First-principles data

Compound	Symmetry	Case	Theory	Remark	Result
Sr2Au4Zn3Sn	P-4m2	-	r2SCAN	-	imaginary dielectric function ε$_2$ (interband only) at 3 eV 4.8; imaginary dielectric function ε$_2$ (interband only) at 5 eV 5.1
Co13Pt3	Amm2	double counting: fixed, kelvin: 600	r2SCAN+DMFT at 600 K with a fixed double counting	-	magnetic-ion PDOS normalized to the total DOS at the poorer DMFT gap edge (0 when the gap is absent or determined by a wide band) 0.00 %
Fe$_2$HBr$_8$	C2/m, monoclinic	-	r2SCAN+U+rVV10	-	heat of formation -0.41 eV/atom
Ca3NiAl3Si2	P-62m	-	PBEsol	-	heat of formation -0.48 eV/atom
CuTiO$_3$	Cc, monoclinic	-	r2SCAN+U	-	shear elastic modulus 63 GPa; modulus of elasticity 167 GPa
Y$_4$CoCr$_3$O$_{12}$	P-1, triclinic	-	r2SCAN+U shifted to the HSE06 gap	-	static index of refraction (electronic only) 2.15; high-frequency dielectric constant 4.64; real part of the complex refractive index at 589 nm 2.22; long-wavelength birefringence 0.033; Δn at 589 nm 0.037; V$_d$ 23
ZrS$_2$	P2$_1$/c, monoclinic	-	GFN1-xTB (tight binding)	-	volume 21.1 Å3/atom
Te$_{39}$Se$_{38}$Sb$_{23}$ glass	-	-	r2SCAN+rVV10	a learned potential made the glass; this method failed its lab check; its conductivities tend to be low	thermal conductivity at room temperature from Allen-Feldman theory 0.150 W m⁻¹ K⁻¹; thermal diffusivity D at room temperature 0.123 mm²/s
GeSb$_4$S$_7$	P2$_1$/m, monoclinic	S$_{Sb}$ center, Wyck. 2e, frac. coords 0.84 0.25 0.03, defect's lowest-energy growth limit	r2SCAN+rVV10 with HSE06 band edges	-	defect formation energy at mid-gap 1.95 eV
CuGaIBr$_3$	P1, triclinic	-	r2SCAN+rVV10	-	energy above the hull (EAH) 4 meV atom⁻¹; E$_{coh}$ 2.85 eV/atom; mass density 4.62 g/cm^3; SOC-corrected formation energy -0.668 eV/atom
MgTaTeO6	P-31c	-	r2SCAN	-	avg. Bader charge (Mg) 1.79 e; avg. Bader charge (Ta) 2.95 e; avg. Bader charge (Te) 2.86 e; avg. Bader charge (O) -1.27 e
Ni$_3$Cu$_2$Ga$_2$	C2/m, monoclinic	-	r2SCAN	-	imaginary dielectric function ε$_2$ (interband only) at 0.5 eV 51; imaginary dielectric function ε$_2$ (interband only) at 0.75 eV 42; imaginary dielectric function ε$_2$ (interband only) at 1 eV 36; imaginary dielectric function ε$_2$ (interband only) at 1.25 eV 26; imaginary dielectric function ε$_2$ (interband only) at 1.5 eV 21; imaginary dielectric function ε$_2$ (interband only) at 2 eV 15
MnFe$_6$PtNi$_2$	P4mm, tetragonal	-	v2-sregTM	-	average DOS within approximately ±0.4 eV of the Fermi level 0.929 states/eV per atom; spin polarisation of the electronic states near the Fermi level -44.04 %; maximum local spin moment 3.256 μB
zavaritskite (BiOF)	P4/nmm	-	r2SCAN	-	Bi-site V$_{zz}$ -3.75 ×10²¹ V/m²; EFG asymmetry parameter η at the Bi site 0.00; absolute value of the nuclear quadrupole coupling constant of bismuth 38.3 MHz; highest zero-field quadrupole resonance frequency of the Bi nuclei 6.38 MHz; O-site V$_{zz}$ -0.87 ×10²¹ V/m²; EFG asymmetry parameter η at the O site 0.00
LaAsTe(100) on top of As$_2$Te$_3$(100)	-	-	r2SCAN+rVV10	-	work of separation W$_{sep}$ 0.95 J/m²; minimum distance across the interface d$_{min}$ 3.11 Å; interface dipole Δ -2.09 eV
C10H8Br2Fe	P21	at 2 GPa	r2SCAN+D3(BJ)	-	maximum first-shell Br–neighbour separation r$_{max}$ 1.876 Å; dilatation ΔV/V -11.26 %
Sb(0001) on Ti-ended Ti2SnC(0001) (211 MAX structure)	-	-	r2SCAN+rVV10	-	work of separation W$_{sep}$ 2.14 J/m²; contact angle 0 °; interface distance d$_{int}$ 2.31 Å
K$_2$Ca$_2$BiAs	P4mm, tetragonal	-	MS1	-	mixing energy relative to KCaAs and KCaBi in the P4/nmm structure 14.53 meV atom⁻¹
Sr$_3$AcMn$_2$O$_8$	Amm2, orthorhombic	-	r2SCAN+U	-	magnetization M 0.50 μ_B/atom
Bi6MnSe10	R-3m	at 300 K	r2SCAN+rVV10	-	Λ$_{median}$ of heat-carrying phonons 18 nm; median velocity of the phonons responsible for heat conduction 1.4 km s⁻¹; median lifetime of the phonons responsible for heat conduction 11 ps
BaCu$_4$S$_4$	I4/m, tetragonal	-	r2SCAN	-	imaginary dielectric function ε$_2$ (interband only) at 3 eV 1.8; imaginary dielectric function ε$_2$ (interband only) at 5 eV 5.7
Dy$_2$Al$_3$Si$_2$ (010)	C2/m, monoclinic	Dy$_2$Al$_3$Si$_2$-terminated, with Dy$_2$Al$_3$Si$_2$ beneath	r2SCAN	-	surface relaxation Δz of the outer Dy atoms (relative to the slab center, outward positive) 0.03 Å; surface relaxation Δz of the outer Si atoms (relative to the slab center, outward positive) 0.14 Å
Ca$_5$MnP$_4$	Cm, monoclinic	-	r2SCAN	-	average self-force constant of Ca 83 N/m; average self-force constant of Mn 97 N/m; average self-force constant of P 99 N/m
PbMnInCl$_5$	C2/c, monoclinic	-	r2SCAN+U+rVV10	-	average spin moment per Mn atom including induced moments 5 μB
Sc$_2$S$_3$	Fddd, orthorhombic	-	r2SCAN	-	maximum polar-mode LO frequency ω$_{LO}$ 400 cm⁻¹
LaRh$_4$B	P6/mmm, hexagonal	-	r2SCAN	-	g(E$_F$) 0.99 per eV per atom
YZnAl	P-6m2	-	r2SCAN	-	Y 4d partial density of states at the Fermi level per eV per Y atom 1.29; Zn 3d partial density of states at the Fermi level per eV per Zn atom 0.019; Al 3p partial density of states at the Fermi level per eV per Al atom 0.29
NbN(100) contact to 1L InSe	-	-	r2SCAN+rVV10	the sheet didn't stay whole	vertical distance between the monolayer and the surface 2.768 Å; contact work function 3.183 eV; vacuum-level shift ΔE$_{vac}$ upon sheet adsorption 1.294 eV
Cr$_2$FeC$_2$	Cmcm, orthorhombic	-	r2SCAN	-	heat of formation 0.15 eV/atom
SnSi$_4$O$_9$	C2, monoclinic	-	HISS	-	calculated E$_g$^dir 4.909 eV; Hill shear modulus 75.77 GPa; Young's modulus (Voigt–Reuss–Hill average) 191.2 GPa; Poisson's ratio (Voigt–Reuss–Hill average) 0.262; speed of sound (longitudinal, polycrystalline) 7.635 km s⁻¹; transverse wave speed c$_T$ in a polycrystalline solid 4.336 km s⁻¹
Sn4I7Br	P3m1	-	HSE06	-	calculated smallest direct gap 2.20 eV; calculated band-gap energy (incl. SOC) 2.00 eV; calculated minimum direct band gap with spin-orbit coupling 2.00 eV
TeO2	C2	(100) surface, ending in O over Te	r2SCAN	-	surface relaxation Δz of the outer O atoms (relative to the slab center, outward positive) -0.15 Å